the study of adsorption in HSE06+D4 (starting from r2SCAN's structures) predicts that a BaAl2O4(0001) slab in R-3m has an energy of adsorption of fluorine from D4-corrected HSE06 of 1.69 eV.